First-principles data

Rh2ZnSn4 in R-3m by PBEsol → volume of the unit cell (hexagonal axes) 429.8 Å³, number of formula units Z 3
TiV3N4 in Pm-3m by r2SCAN → unit-cell volume (8 atoms) 73.04 Å³
Ti3TaNb2C6 in P2/m by PET-OMAD-S (machine-learned potential) → volume of the conventional unit cell 125.5 Å³, number of atoms in the cell 12
ICl in Cmcm by rev-vdW-DF2 → volume of the unit cell (8 atoms) 270.6 Å³
In3Al2As4Sb in Cm by PBEsol → unit cell volume 542.6 Å³, number of formula units Z 2
ordered PbTe0.75S0.25 in Pm-3m by rev-vdW-DF2 → conventional cell volume (8 atoms) 273.1 Å³
OsSbTe in P21/c by r2SCAN → cell volume V 269.8 Å³, number of atoms in the cell 12
Ba4Zn5As4O3 in I-4m2 by r2SCAN+rVV10 → unit cell volume (Z = 2) 665.6 Å³
AgCuGa2O4 in P-6m2 by r2SCAN → cell volume V (Z = 1) 91.84 Å³
CuZnIn2 in P63/mmc by r2SCAN+SOC → cell volume (Z = 2) 158.1 Å³
CsAt in Pm-3m by PET-MAD-S 1.6 (machine-learned potential) → unit-cell volume (2 atoms) 111.0 Å³, volume per atom 55.51 Å³
LiAcIr2Ga2 in P-3m1 by r2SCAN → volume of the unit cell (Z = 1) 114.8 Å³